SnRu4Ti3 [Pmmm] / r2SCAN meta-GGA / energy above the convex hull: 46 meV/atom / E_coh: 6.01 eV/atom / N(E_F): 0.13 per eV per atom / γ_bare: 2.40 mJ/(mol K²) / crystal density: 9.28 g/cm³ / ΔE_f with SOC: -0.695 eV/atom